DFT results

crystal  symmetry  theory  result
Ba2MgF6  P-3m1  r²SCAN  unit cell volume 128.4 Å³; number of formula units Z 1
AlBAs2  R3m  GGA-PBEsol  conventional cell volume (hexagonal axes, Z = 3) 218.1 Å³
YGe2TaO8  I-4  GGA-PBEsol  unit cell volume 252.3 Å³; number of formula units Z 2
ordered NaSe0.75S0.25  P3m1  SevenNet-0 (machine-learned potential)  volume of the conventional unit cell (8 atoms) 201.7 Å³
Hg4Sn4PNAs6  P1  GGA-PBEsol  cell volume V 414.5 Å³; number of formula units Z 1
MgAg2Ga6  P6/mmm  r²SCAN  unit cell volume (9 atoms) 160.3 Å³; volume per atom 17.81 Å³
CdIn4As4Se  R3m  MACE-MPA-0 (machine-learned potential)  volume of the unit cell (hexagonal axes, Z = 3) 895.5 Å³
W5GeSi9  Fmm2  PET-MAD-S 1.6 (machine-learned potential)  cell volume V 810.3 Å³; number of formula units Z 4